Computed values

Crystal, Symmetry, Method, Remark, Result
HfV8Mo2W, P3m1, r2SCAN, -, unit-cell volume (Z = 1) 175.4 Å³
MgGaSe2Br, "P3m1, trigonal", r2SCAN+rVV10, -, conventional cell volume (5 atoms) 123.3 Å³; volume per atom 24.66 Å³
Ni3ZnC, "Pm-3m, cubic", LDA, -, conventional cell volume 50.11 Å³; number of atoms in the cell 5; volume per atom 10.02 Å³
Ho2Co6Zn9Ge2, "R-3m, rhombohedral", PBE, -, "unit cell volume (hexagonal axes, 57 atoms) 844.7 Å³; volume per atom 14.82 Å³"
cadmium sulfide, "P6_3mc, hexagonal", PET-MAD-S 1.6 (machine-learned potential), -, unit cell volume 202.8 Å³; number of formula units Z 4; volume per atom 25.35 Å³
Ag2NOF7, "P2_1, monoclinic", r2SCAN+rVV10, -, conventional cell volume 289.7 Å³; number of atoms in the cell 22; volume per atom 13.17 Å³
AlBAs2, P3m1, RPBE, -, volume of the unit cell 76.23 Å³; number of atoms in the cell 4
Ba3La4O9, "R3, rhombohedral", r2SCAN, -, volume of the unit cell (hexagonal axes) 948.5 Å³; number of formula units Z 3
Sc2CCl2, "R-3m, rhombohedral", r2SCAN+rVV10, -, "volume of the unit cell (hexagonal axes, Z = 3) 269.8 Å³"
Y4RhPd3, Pmm2, r2SCAN, -, volume of the conventional unit cell (Z = 1) 175.7 Å³
TlVO2F2, "P2_1/m, monoclinic", r2SCAN, -, unit cell volume (12 atoms) 192.6 Å³
HgS, I-4m2, r2SCAN, -, volume of the unit cell 104.6 Å³; number of formula units Z 2; volume per atom 26.16 Å³
SrBi2, "Cmcm, orthorhombic", r2SCAN+rVV10, -, unit cell volume 399.4 Å³; number of formula units Z 4
BiSb7S12, "Pm, monoclinic", PET-OMAD-S+D3(BJ) (machine-learned potential), -, volume of the unit cell 438.3 Å³; number of formula units Z 1; volume per atom 21.92 Å³
indium sulfide, "C2/m, monoclinic", PET-OMat-S+D3(BJ) (machine-learned potential), -, cell volume (20 atoms) 455.0 Å³
LaAuSi, "P6_3mc, hexagonal", rSCAN, doubtful, unit cell volume (6 atoms) 139.9 Å³
Ga3AlP3N, "Pmm2, orthorhombic", HSE06, -, cell volume 140.3 Å³; number of atoms in the cell 8
CuP4S3Br, "P-1, triclinic", r2SCAN+rVV10, -, unit-cell volume (Z = 4) 842.0 Å³
Ca15AgIn31GeO64, "R3m, rhombohedral", r2SCAN, -, "cell volume (hexagonal axes, 336 atoms) 4781 Å³"
Ba2Ti5O9, "P4/mmm, tetragonal", PBEsol, -, cell volume 192.8 Å³; number of formula units Z 1
zeta′-Au5Sn, -, r2SCAN+SOC, -, conventional cell volume (hexagonal axes) 327.8 Å³; number of atoms in the cell 18; volume per atom 18.21 Å³
strontium orthogermanate, "Ama2, orthorhombic", mBEEF, -, unit cell volume (Z = 4) 445.0 Å³
Ba2ScTaO6, "P4/mmm, tetragonal", PBE, -, conventional cell volume 143.4 Å³; number of atoms in the cell 10; volume per atom 14.34 Å³
ordered Nb3Mo1.5W0.5, "Amm2, orthorhombic", HSE06, -, cell volume V (20 atoms) 335.1 Å³
Cs2NaAsF6, Fm-3m, SevenNet-l3i5 (machine-learned potential), -, unit cell volume 737.1 Å³; number of formula units Z 4
8H hexagonal perovskite Ba2CrTaO6, -, r2SCAN, -, cell volume V (Z = 4) 538.0 Å³
Mo2WPt6Cu3, Cmmm, PBEsol, -, unit cell volume 338.4 Å³; number of formula units Z 2; volume per atom 14.10 Å³
AgAl4, "R-3m, rhombohedral", BEEF-vdW, -, conventional cell volume (hexagonal axes) 250.9 Å³; number of atoms in the cell 15
Sn2Ge5Si, "Aem2, orthorhombic", PBEsol, -, volume of the unit cell 804.6 Å³; number of formula units Z 4; volume per atom 25.14 Å³
GeBi2Te4, R-3m, r2SCAN+rVV10, -, "cell volume V (hexagonal axes, Z = 3) 686.0 Å³"
germanium dioxide, "C2/m, monoclinic", r2SCAN, -, unit-cell volume (18 atoms) 176.5 Å³
GeSiCSn, "Pmm2, orthorhombic", PET-OMat-S (machine-learned potential), -, cell volume (8 atoms) 150.6 Å³; volume per atom 18.83 Å³